1. Pb2BiTe4 [R-3m]: r2SCAN meta-GGA density 7.55 g/cm³, energy above competing phases 76 meV/atom, cohesive energy 2.74 eV/atom, states at Fermi level 0.53 per eV per atom
2. gamma-LiFeO2 [I41/amd]: DFT (PBE) density 4.26 g/cm³, energy above competing phases 98 meV/atom, cohesive energy 4.76 eV/atom [expt.: LiFeO2 (cubic, Fm-3m): density 4.368 g/cm³ (single crystal)]
3. SnO2 [C2/m]: r2SCAN meta-GGA density 6.53 g/cm³, energy above competing phases 67 meV/atom, cohesive energy 4.78 eV/atom [expt.: SnO2 (P42/mnm): density 6.95 g/cm³ (298 K), cohesive energy 1381.1 kJ/mol (enthalpy of atomisation at 298.15 K)]
4. 6R-TaS2: optB86b-vdW density 7.09 g/cm³, energy above competing phases -4 meV/atom, states at Fermi level 0.55 per eV per atom [expt.: TaS2 (trigonal): density 7.16 g/cm³ (powder, x-ray diffraction)]
5. Tc3O8 [Cmmm]: r2SCAN meta-GGA density 4.97 g/cm³, cohesive energy 5.26 eV/atom, states at Fermi level 0.279 per eV per atom
6. As [R-3m]: r2SCAN meta-GGA density 4.37 g/cm³, cohesive energy 2.87 eV/atom [expt.: As (grey, trigonal, R-3m): density 5.73 g/cm³ (298 K)]
7. Cs2TiTe3O12 [R-3m]: r2SCAN meta-GGA density 5.59 g/cm³, energy above competing phases -104 meV/atom, cohesive energy 4.33 eV/atom
8. zinc blende ZnTe, ε_biax = -1.2% in the (001) plane: DFT (PBEsol) density 5.807 g/cm³, mean distance to the nearest neighbour 2.617 Å, shortest distance from Te to its first shell of neighbours 2.617 Å, longest distance from Te to its first shell of neighbours 2.617 Å, strain normal to the (001) plane 1.391 % [expt.: unstrained ZnTe (zincblende, F-43m): density 5.65 g/cm³ (300 K)]
9. BaCoSi2O6 [Cmme]: r2SCAN+U density 4.05 g/cm³, energy above competing phases 42 meV/atom
10. face-centered cubic Pt: DFT (PBEsol) density 21.58 g/cm³, mean distance to the nearest neighbour 2.769 Å, lattice constant a 3.916 Å, mean distance from the Pt site to its 12 nearest neighbours 2.769 Å [expt.: density 21.45 g/cm³ (pure), a = 3.923 Å (fcc, 298 K, X-ray diffraction)]
11. chalcopyrite CuGaSe2 [I-42d]: r2SCAN+rVV10 density 5.62 g/cm³, energy above competing phases -39 meV/atom, cohesive energy 3.70 eV/atom [expt.: density 5.56 g/cm³ (chalcopyrite), cohesive energy 3.456 eV per atom (mass spectrometry)]
12. Sc2OsPd [Fm-3m]: r2SCAN meta-GGA density 9.47 g/cm³, cohesive energy 5.79 eV/atom, states at Fermi level 0.26 per eV per atom